CaLuNi2Al4 (Amm2) by r2SCAN → aluminum 3p occupation number per atom 2.4, band center ε_3p − E_F of occupied Al states -2.90 eV
monoclinic Ba6PtS5 (C2/m) by r2SCAN+rVV10 → m_e* at 13° from the (100) plane normal 1.3 m0, electron effective mass m_e* at 13° from c 2.0 m0, electron effective mass m_e* along the b direction 3.1 m0
orthorhombic Ca2Ir5Ga4 (Fmmm) by r2SCAN → shear modulus of elasticity 50.6 GPa, E-modulus 135 GPa, negative ratio of transverse to axial strain 0.33, D_calc 10.9 g/cc, bulk modulus −V(∂P/∂V) 133 GPa, A^U 0.22
LaNbO4 (I41/a), Nb vacancy by r2SCAN with HSE06 band edges → number of unpaired electrons per defect of charge +2 1, number of unpaired electrons per defect of charge +1 0.00, number of unpaired electrons per defect of charge 0 1, number of unpaired electrons per defect of charge -1 2, number of unpaired electrons per defect of charge -2 1
orthorhombic BiGa(SeO3)3 (P2_12_12_1) by r2SCAN → calculated E_gap 4.19 eV
hexagonal Er5NiPb3 (P6_3/mcm) by r2SCAN → interband ε_2 at 0.5 eV 54, interband ε_2 at 0.75 eV 39, interband ε_2 at 1 eV 25, interband ε_2 at 1.25 eV 20, interband ε_2 at 1.5 eV 19, interband ε_2 at 2 eV 17
hexagonal CuS (P6_3mc) by r2SCAN → worst-axis ρ_0λ 9.60 ×10⁻¹⁶ Ω m²
tetragonal CaNiCuGa2 (I-4m2) by r2SCAN → optical reflectivity R at 450 nm 56 %, optical reflectivity R at 550 nm 58 %, optical reflectivity R at 633 nm 51 %, optical reflectivity R at 650 nm 52 %
tetragonal La2Ni4PdSb3 (P-4m2) by r2SCAN → Fermi-level density of states g(E_F) in the presence of SOC 0.64 per eV per atom
M-type YTaO4, neutral yttrium vacancy (V_Y), Y-rich by r2SCAN → unrelaxed E_form 17.13 eV, change in net magnetic moment 1 μ_B
tetragonal CaRh4B4 (P4_2/n) by r2SCAN → electric field gradient V_zz at B 1.40 ×10²¹ V/m², B quadrupolar asymmetry parameter η_Q 0.57, magnitude of the B quadrupole coupling constant 1.37 MHz, B NQR frequency ν_NQR (highest line) 0.723 MHz
Pb4Se5S3 (Cm) by PET-OMat-S (machine-learned potential) → bulk modulus 28 GPa
monoclinic SrAs2O4(60-1) surface (C2), As (out of SrAsO) termination above O, AsO, O, SrAsO, O, AsO, O, SrO (out of SrAsO) and SrAsO, from the bulk band edges by r2SCAN+rVV10 → surface electron affinity (EA) 2.10 eV
cubic Pt7Ge (Fm-3m) by AM05 → density of states N(E) averaged over approximately E_F ± 0.2 eV 1.116 states/eV per atom
rhombohedral Ba3La4O9 (R3) by r2SCAN → rms thermal displacement of Ba atoms parallel to c at 298 K 0.141 Å, rms vibrational amplitude of barium in a direction perpendicular to c at 298 K 0.108 Å, rms thermal displacement of La atoms parallel to c at 298 K 0.086 Å, rms vibrational amplitude of lanthanum in a direction perpendicular to c at 298 K 0.086 Å, rms thermal displacement of O atoms parallel to c at 298 K 0.146 Å, rms vibrational amplitude of oxygen in a direction perpendicular to c at 298 K 0.128 Å
trigonal Sn2Si9C (P3m1), neutral tin vacancy (V_Sn) (next to 4 Si), 36-atom cell by r2SCAN → average outward breathing displacement of the defect's nearest neighbours -0.479 Å, largest displacement magnitude among host-lattice atoms 0.575 Å
Ag2PdF4 (I4/mmm), (301) surface, ending in 2 F (out of AgF2) over Ag (out of AgF2) and Pd by r2SCAN → position of filled surface states above the valence band edge 0.18 eV, mean in-plane tensile surface stress 0.3 N/m
trigonal Mg6Pt2Ag(10-10) surface (P-3m1), 15.9 Å film by r2SCAN → workfunction 3.40 eV
ErS in contact with AlGaN2 (10-10) by r2SCAN with HSE06 band edges (remark: this method failed its lab check; 4f levels left out) → barrier height Φ_Bn 1.55 eV, barrier height Φ_Bp 2.64 eV
Y2Ir4GaGe3 (P-4m2) by r2SCAN → worst-axis ρ_0λ 23.0 ×10⁻¹⁶ Ω m²
orthorhombic YSc2O4 (Cmcm) by r2SCAN → average atomic basin volume of yttrium from Bader analysis 12.4 Å3, average atomic basin volume of scandium from Bader analysis 8.9 Å3, average atomic basin volume of oxygen from Bader analysis 13.2 Å3
monoclinic Ga2V4O13 (C2/m) by r2SCAN+U → ε_inf 5.54, frequency of the lowest-lying optical mode 69 cm^-1, highest phonon frequency at Γ with the non-analytical term correction 1052 cm^-1, largest principal refractive index 2.47, max. principal BEC of V 8.07 e
ScZr12Al3 (P4/mmm) by r2SCAN → Fermi-level DOS projected onto Sc 3d orbitals (per eV per Sc atom) 0.95, Fermi-level DOS projected onto Zr 4d orbitals (per eV per Zr atom) 1.02, Fermi-level DOS projected onto Al 3p orbitals (per eV per Al atom) 0.32
Na2P (P-6m2) by r2SCAN → shear modulus of elasticity 18 GPa, E-modulus 44 GPa